| formula | space group | functional | result |
|---|---|---|---|
| rock-salt TiN | Fm-3m | r2SCAN meta-GGA | unit cell volume (8 atoms) 75.82 Å³ |
| lithium promethium sulfide (LiPmS2) | R-3m | r2SCAN meta-GGA | volume of the unit cell (hexagonal axes) 261.8 Å³; number of atoms in the cell 12 |
| Cu2Al3 | Fmmm | OFR2 | conventional cell volume 273.5 Å³; number of formula units Z 4 |
| magnesium chromium molybdenum oxide (MgCrMoO6) | Cm | DFT (PBEsol) | unit cell volume (Z = 2) 238.6 Å³ |
| SnSeS | P-3m1 | r²SCAN+rVV10 | unit cell volume (6 atoms) 148.0 Å³ |
| Mg4SSe3 | Amm2 | HSE06 hybrid DFT | volume of the conventional unit cell (16 atoms) 406.6 Å³; volume per atom 25.41 Å³ |
| copper sulfide (Cu2S) | R-3m | DFT (PBEsol) | conventional cell volume (hexagonal axes) 351.6 Å³; number of atoms in the cell 18 |
| zirconium platinum germanide (ZrPtGe2) | Pmc2_1 | PET-OMat-S (machine-learned potential) | unit-cell volume (8 atoms) 146.8 Å³ |
| cerium silver germanide (Ce3Ag4Ge4) | Immm | r2SCAN meta-GGA | conventional cell volume 475.6 Å³; number of formula units Z 2; volume per atom 21.62 Å³ |
| silver nickel phosphide (AgNiP) | P-6m2 | r2SCAN meta-GGA | cell volume V 44.80 Å³; number of atoms in the cell 3 |
| AlGa3As2P2 | Cmm2 | DFT (PBEsol) | unit-cell volume 342.7 Å³; number of atoms in the cell 16 |
| hafnium titanium nitride (Hf3Ti2N5) | R-3m | DFT (PBE) | conventional cell volume (hexagonal axes) 327.0 Å³; number of atoms in the cell 30; volume per atom 10.90 Å³ |
| LiZnSCl | R3m | r2SCAN meta-GGA | volume of the conventional unit cell (hexagonal axes, 12 atoms) 242.4 Å³; volume per atom 20.20 Å³ |
| Sc7Pd39AlSn8Si | Imm2 | r2SCAN meta-GGA | volume of the conventional unit cell 1905 Å³; number of atoms in the cell 112 |
| magnesium beryllium phosphide (MgBe2P2) | P-3m1 | r2SCAN meta-GGA | volume of the conventional unit cell 71.35 Å³; number of formula units Z 1 |
| Mg-Co-Ni-Zn compound Mg4Co2NiZn | R-3m | DFT (PBEsol) | cell volume (hexagonal axes) 338.9 Å³; number of formula units Z 3 |